Calculated properties

F6Sr2Zn (space group Cmce, no. 64)
functional: r2SCAN
Sr-site Vzz: -6.07 ×10²¹ V/m²
EFG asymmetry parameter η at the Sr site: 0.19
absolute value of the nuclear quadrupole coupling constant of strontium: 44.7 MHz
maximum strontium nuclear quadrupole resonance (NQR) frequency: 7.44 MHz
Zn-site Vzz: -6.49 ×10²¹ V/m²
EFG asymmetry parameter η at the Zn site: 0.55

Rb3NaF4 (space group I4/mmm)
functional: r2SCAN
Na-site Vzz: -2.06 ×10²¹ V/m²
EFG asymmetry parameter η at the Na site: 0.00
absolute value of the nuclear quadrupole coupling constant of sodium: 5.19 MHz
maximum sodium nuclear quadrupole resonance (NQR) frequency: 2.59 MHz

EuIO9V2 (space group Pbcm, no. 57)
functional: r2SCAN
I-site Vzz: -52.7 ×10²¹ V/m²
EFG asymmetry parameter η at the I site: 0.07
absolute value of the nuclear quadrupole coupling constant of iodine: 877 MHz
maximum iodine nuclear quadrupole resonance (NQR) frequency: 263 MHz

Fe2Ni9Rh (space group P4/mmm, no. 123)
functional: r2SCAN
Fe-site Vzz: -0.89 ×10²¹ V/m²
EFG asymmetry parameter η at the Fe site: 0.00
Rh-site Vzz: -1.15 ×10²¹ V/m²
EFG asymmetry parameter η at the Rh site: 0.00